DFT-HSE06 predicts that hafnium incorporated on the dysprosium sublattice (Hf(Dy)) in hexagonal dysprosia (remark: further charges may be stable; 4f levels left out) has a (+/−) level relative to the valence band maximum of 5.24 eV and a (+/−) level's depth below the conduction band minimum of 0.51 eV.